1. C10H8Cl4O6Pb [C2/c]: r2SCAN+rVV10 CBM effective mass 4.20 mₑ
2. Cs2NaLuAt6 [Fm-3m, No. 225]: r2SCAN+rVV10 shortest Lu–At bond length 3.03 angstrom, shortest Na–At bond length 3.14 angstrom, shortest Cs–At bond length 4.37 angstrom
3. Cr5Te2Se6 [C2/m, No. 12]: DFT-r2SCAN electronic density of states at the Fermi level N(E_F) 0.32 per eV per atom
4. CsKNaUCl6 [F-43m, No. 216]: DFT-PBEsol formation energy -1.8 eV/atom
5. CsAg3F6 [P1, No. 1]: r2SCAN shifted to the HSE06 gap computed absorption onset relative to the band gap 0.03 eV, energy at which direct absorption first reaches 10 per micrometre 2.39 eV, direct absorption coefficient at 589 nm 0.00 per μm, theoretical maximum power conversion efficiency of a 0.5 μm thick solar cell from direct absorption 18.1 %
6. NaYS2 [R-3m]: DFT-r2SCAN magnetic moment 0.0 μB/atom
7. Zr3TiS8, neutral V(S) center (next to 3 Zr) in a sheet, 36-atom supercell: DFT-HSE06 (remark: doubtful) IP 5.8 eV
8. Co3Ir [Pmmn, No. 59]: DFT-r2SCAN lightness in the CIE L*a*b* color space 85, CIE a* -1, b* (CIELAB color) -1, C* (CIELAB color) 1